crystal, symmetry, theory, result
ZnPb₃, P6₃/mmc, MS2, unit cell volume (Z = 2) 211.2 Å³
Mo₂Co₃Si₄, Imm2, MACE-MPA-0 (machine-learned potential), unit cell volume (Z = 2) 252.0 Å³
Pd2CdZn, Cmmm, DFT-r2SCAN, unit cell volume (8 atoms) 124.2 Å³
GdRhZn, Pnma, PBE+U, unit cell volume 234.7 Å³; number of formula units Z 4
LiSc2I2Br, I4/mmm, r²SCAN+rVV10, unit cell volume (12 atoms) 315.0 Å³
TaVC₂, P-3m1, revPBE, unit cell volume (Z = 1) 43.22 Å³
Co₃PtSi₈, C2/m, DFT-r2SCAN, unit cell volume (24 atoms) 318.0 Å³
Zn₄SeO₃, P-43m, DFT-PBEsol, unit cell volume 112.2 Å³; number of atoms in the cell 8
Ti₃TaFe₈, R3m, DFT-r2SCAN, "unit cell volume (hexagonal axes, Z = 3) 477.7 Å³"
YNbIr2Sb2, Pmn21, DFT-HSE06, unit cell volume 254.0 Å³; number of atoms in the cell 12
NaMn₂Cl₆, C2/m, r²SCAN+U, unit cell volume (18 atoms) 430.4 Å³
Cd3Hg2Se5, I-4m2, PBEsol0+SOC, unit cell volume 557.8 Å³; number of formula units Z 2
GeSb2Se2Te2, I-4m2, DFT (LDA), unit cell volume 397.4 Å³; number of atoms in the cell 14; volume per atom 28.39 Å³
SrZrRhAl, F-43m, B3LYP, unit cell volume (Z = 4) 325.5 Å³
wurtzite GaP, P63mc, DFT-r2SCAN, unit cell volume 82.24 Å³; number of atoms in the cell 4
AsNO, I2₁2₁2₁, DFT-PBEsol, unit cell volume 180.9 Å³; number of formula units Z 4
BiSbSe₃, P2₁/m, PET-MAD-S 1.6 (machine-learned potential), unit cell volume (Z = 2) 305.7 Å³
Pb₄SnSSe₄, I4/m, DFT-r2SCAN, unit cell volume 570.4 Å³; number of formula units Z 2; volume per atom 28.52 Å³
Mg₂Co₃O₆, C2/m, DFT-r2SCAN, unit cell volume 204.4 Å³; number of atoms in the cell 22
RbAuH₂I₄, I222, optB88-vdW, unit cell volume 539.8 Å³; number of formula units Z 2
NbNiSi, Imm2, DFT-PBEsol, unit cell volume 159.5 Å³; number of formula units Z 4
Cs₃Tl₂Pb₄, Immm, DFT-r2SCAN, unit cell volume 1610 Å³; number of atoms in the cell 36; volume per atom 44.71 Å³
ordered Ge₀.₅Si₀.₅O₂, P2₁, MACE-MPA-0 (machine-learned potential), unit cell volume (12 atoms) 190.4 Å³; volume per atom 15.87 Å³
ordered PbSnSe₀.₅Te₁.₅, C2/m, MACE-MPA-0 (machine-learned potential), unit cell volume 524.5 Å³; number of atoms in the cell 16
rock-salt BaO, Fm-3m, HSEsol, unit cell volume 164.0 Å³; number of atoms in the cell 8
strontium diazenide, I4/mmm, rVV10, unit cell volume (6 atoms) 92.87 Å³
Tl2BeF4, P-3m1, DFT-r2SCAN, unit cell volume 239.7 Å³; number of atoms in the cell 14; volume per atom 17.12 Å³
Ag₂CuIn, Pmm2, DFT-PBE, unit cell volume (Z = 2) 140.4 Å³
Re3Mn3Pt2, P-6m2, DFT-PBEsol, unit cell volume 105.8 Å³; number of formula units Z 1; volume per atom 13.23 Å³
Bi₃SbTe₆, R3m, PBE+D3(BJ), unit cell volume (hexagonal axes) 992.2 Å³; number of formula units Z 3
La₅RhIn₂, Pbam, DFT-r2SCAN, unit cell volume (16 atoms) 516.0 Å³
bismuth scandate, R3c, DFT-r2SCAN, "unit cell volume (hexagonal axes, Z = 6) 412.5 Å³"